r2SCAN shifted to the HSE06 gap predicts that Tl2Cu2HfS4 (space group C2/m, no. 12) has a computed onset above band gap of 0.29 eV, an onset of direct absorption at 10 per μm of 2.63 eV, a direct absorption at 589 nm of 2.0 per μm and an efficiency of an ideal solar cell 0.5 μm thick by direct absorption of 23.3 %.
r2SCAN+rVV10 shifted to the HSE06 gap predicts that NaTl2PaS4 (space group P2/m, no. 10) has a computed onset above band gap of 0.92 eV, an onset of direct absorption at 10 per μm of 3.20 eV, a direct absorption at 589 nm of 0.00 per μm and an efficiency of an ideal solar cell 0.5 μm thick by direct absorption of 7.0 %.
r2SCAN+rVV10 shifted to the HSE06 gap predicts that CsGaSb2 (space group C2/c, no. 15) has a computed onset above band gap of 0.27 eV, an onset of direct absorption at 10 per μm of 1.80 eV, a direct absorption at 589 nm of 8.3 per μm and an efficiency of an ideal solar cell 0.5 μm thick by direct absorption of 19.2 %.
r2SCAN+rVV10 shifted to the HSE06 gap predicts that Cu2ZrSe3 (space group P21/m) has a computed onset above band gap of 0.07 eV, an onset of direct absorption at 10 per μm of 1.81 eV, a direct absorption at 589 nm of 11 per μm and an efficiency of an ideal solar cell 0.5 μm thick by direct absorption of 28.0 %.
r2SCAN shifted to the HSE06 gap predicts that CuInHfS3 (space group Cmcm, no. 63) has a computed onset above band gap of 0.21 eV, an onset of direct absorption at 10 per μm of 2.69 eV, a direct absorption at 589 nm of 6.7 per μm and an efficiency of an ideal solar cell 0.5 μm thick by direct absorption of 26.4 %.
r2SCAN shifted to the HSE06 gap gives InRuO4 (space group P21/c, no. 14) a computed onset above band gap of 0.16 eV, an onset of direct absorption at 10 per μm of 2.21 eV, a direct absorption at 589 nm of 4.7 per μm and an efficiency of an ideal solar cell 0.5 μm thick by direct absorption of 21.7 %.
r2SCAN+U shifted to the HSE06 gap gives Mn3Fe2Nb(PO4)6 (space group P1) a computed onset above band gap of 0.65 eV, an onset of direct absorption at 10 per μm of 4.54 eV, a direct absorption at 589 nm of 0.13 per μm and an efficiency of an ideal solar cell 0.5 μm thick by direct absorption of 11.0 %.
r2SCAN+rVV10 shifted to the HSE06 gap gives Sr4PS2Cl (space group I4/mmm, no. 139) a computed onset above band gap of 0.08 eV, an onset of direct absorption at 10 per μm of 2.87 eV, a direct absorption at 589 nm of 1.6 per μm and an efficiency of an ideal solar cell 0.5 μm thick by direct absorption of 20.9 %.